{"compound": "ordered Mo0.75W0.25O3", "space_group": "Cm", "system": "-2.4% biaxial strain in the (001) plane", "method": "DFT (PBEsol)", "remark": "doubtful", "average high-frequency dielectric constant": 6.129, "polarization-averaged long-wavelength refractive index": 2.476}
{"compound": "ordered Mg0.25Cd0.5Zn0.25Se", "space_group": "Pm", "system": "at 1 GPa", "method": "DFT (PBEsol)", "remark": "doubtful", "average high-frequency dielectric constant": 6.652, "polarization-averaged long-wavelength refractive index": 2.579}